Calculations on Pt$_{6}$Cu$_{8}$SnPb [P-1] with PBEsol yield a volume of the conventional unit cell (16 atoms) of 225.6 Å³.